Formula, Space group, Theory, Result
rhombohedral ZnGeN2 (zinc germanium dinitride), R-3m, GGA-PBEsol, average electron effective mass 0.43 m₀
trigonal Zr2TiO3S3, P31m, r2SCAN+D4, D_calc 4.21 g/cm^3; signed distance to the hull of all other phases (positive above) 221 meV/atom
LaAuOF2, Pnma, r²SCAN, cell volume per atom 19.7 Å3/atom
tetragonal KLaPtO4, P-42_1m, r²SCAN, cell volume per atom 14.9 Å3/atom
RbO3Br, R3m, r²SCAN, bulk modulus B 23 GPa
hexagonal ordered Hf0.25Ti0.75B2, P6/mmm, GGA-PBEsol, bulk modulus B 264 GPa
rhombohedral NaHF2 (sodium hydrogen fluoride), R-3m, GGA-PBEsol, computed Eg^dir 7.077 eV
orthorhombic CsLi2P, Pmmn, r²SCAN, D_calc 2.93 g/cm^3; signed distance to the hull of all other phases (positive above) -13 meV/atom; E_coh per atom 2.46 eV/atom
hexagonal Ta2WB6, P6/mmm, r²SCAN, flat-surface solar absorptance 21 %; localized surface plasmon resonance quality factor −ε1/ε2 at 633 nm 0.80; reflectance R at λ = 633 nm 73 %; visible light transmittance of a film 10 nm thick 16 %
orthorhombic KFeF4 (potassium tetrafluoroferrate(III)), Pmm2, GGA-PBE, D_calc 2.94 g/cm^3; signed distance to the hull of all other phases (positive above) 68 meV/atom; E_coh per atom 4.14 eV/atom; total density of states (TDOS) at EF 0.45 per eV per atom
orthorhombic Sb2O3 (diantimony trioxide), Pnma, the Bethe-Salpeter equation (on r2SCAN's bands), "S1 exciton binding energy (BSE) 0.416 eV; first bright exciton energy above S1 43 meV; splitting between the lowest singlet and the first non-dark singlet 43 meV; total oscillator strength f_tot of the first bright exciton 0.68 per nm³; f_osc (first bright exciton, optimal polarization) 2.0 per nm³"
cubic GdPdTe, F-43m, GGA-PBE, D_calc 8.54 g/cm^3; signed distance to the hull of all other phases (positive above) 201 meV/atom; E_coh per atom 4.24 eV/atom; total density of states (TDOS) at EF 1.15 per eV per atom